NiSbO3F (Cc) | r²SCAN+U | volume of the unit cell: 270.0 Å³ | number of atoms in the cell: 24 | volume per atom: 11.25 Å³
Pt3Se8 (R-3) | HSE06 | volume of the unit cell (hexagonal axes, Z = 3): 683.6 Å³
InAlSe2 (C2/c) | r²SCAN+rVV10 | volume of the unit cell: 418.7 Å³ | number of formula units Z: 4
LaRhBi (F-43m) | r²SCAN+rVV10 | volume of the unit cell: 317.8 Å³ | number of atoms in the cell: 12
BaY2Mg2C3 (P2_1/m) | r2SCAN | volume of the unit cell (48 atoms): 1049 Å³ | volume per atom: 21.86 Å³
Ti4W2AlSn (R-3m) | vdW-DF-C09 | volume of the unit cell (hexagonal axes): 391.0 Å³ | number of atoms in the cell: 24
In15Bi (P-6m2) | r2SCAN | volume of the unit cell (16 atoms): 431.0 Å³
Ba2Ti4O9F2 (C2/m) | r2SCAN | volume of the unit cell (Z = 2): 433.2 Å³
PbHg5S6 (P3m1) | PBEsol (remark: doubtful) | volume of the unit cell: 321.8 Å³ | number of atoms in the cell: 12
FePd6Pt2 (P42/mnm) | r2SCAN | volume of the unit cell (Z = 2): 265.9 Å³
Rb3Nb2AsSe11 (Cc) | RPBE | volume of the unit cell (Z = 4): 2462 Å³
MnFeSn2 (Fm-3m) | HSE12s | volume of the unit cell: 336.7 Å³ | number of atoms in the cell: 16
HfRuSi (P-6m2) | AM05 | volume of the unit cell: 46.66 Å³ | number of atoms in the cell: 3
Ga2Al4O9 (P3c1) | HSE06 | volume of the unit cell: 265.2 Å³ | number of atoms in the cell: 30
In3GaP4 (R-3m) | PET-MAD-S 1.6 (machine-learned potential) | volume of the unit cell (hexagonal axes): 472.9 Å³ | number of formula units Z: 3
SrS (P6_3/mmc) | PET-OMAD-S+D3(BJ) (machine-learned potential) | volume of the unit cell: 103.5 Å³ | number of atoms in the cell: 4
SrAgGe2 (Cmcm) | r2SCAN | volume of the unit cell: 368.0 Å³ | number of atoms in the cell: 16
NbW2Mo (Fm-3m) | rev-vdW-DF2 | volume of the unit cell (Z = 4): 259.3 Å³ | volume per atom: 16.21 Å³
WMoCV (P3m1) | PBEsol | volume of the unit cell (Z = 1): 51.09 Å³ | volume per atom: 12.77 Å³
TlScGeCl6 (P312) | r²SCAN+rVV10 | volume of the unit cell (9 atoms): 261.3 Å³ | volume per atom: 29.03 Å³
NdRh2As2 (P4/nmm) | PBE | volume of the unit cell: 185.1 Å³ | number of formula units Z: 2
CuAuI2 (P-4m2) | PET-OMAD-S+D3(BJ) (machine-learned potential) | volume of the unit cell (Z = 1): 112.7 Å³ | volume per atom: 28.18 Å³
CuGa3Bi2Se2 (P-4m2) | HSE06 | volume of the unit cell (8 atoms): 215.4 Å³ | volume per atom: 26.93 Å³
linzhiite (FeSi2) | LDA | volume of the unit cell: 36.14 Å³ | number of atoms in the cell: 3 | volume per atom: 12.05 Å³